r2SCAN+rVV10 run on Rb2LiGaCl6 [P-3m1, trigonal] finished: formation energy = -2.0 eV per atom
r2SCAN meta-GGA run on CeHSe [P63/mmc] finished: formation energy = -1.7 eV per atom
r2SCAN+rVV10 run on LaAc2ThP4 [P2/m, monoclinic] finished: formation energy = -1.8 eV per atom
LAK run on ordered ZnSe0.5S0.5 [P-4m2, tetragonal] finished: formation energy = -1.0 eV per atom
r2SCAN meta-GGA run on CaCoC [P21/c, monoclinic] finished: formation energy = -0.1 eV per atom
r2SCAN meta-GGA run on Nb3Au2 [I4/mmm, tetragonal] finished: formation energy = -0.1 eV per atom
MACE-MPA-0 (machine-learned potential) run on LiAgTa2O6 [R3] finished: formation energy = -2.5 eV per atom
r2SCAN meta-GGA run on La3Ni4Ga7 [C2/m, monoclinic] finished: formation energy = -0.6 eV per atom